DFT results

We ran DFT (r2SCAN) on amorphous Si0.7Ga0.3O1.13N0.48 on GaN (remark: a learned potential made the glass) and found that its volumetric mass density of the gate dielectric is 2.935 g/cm³ and its optical dielectric constant of the insulator is 2.753.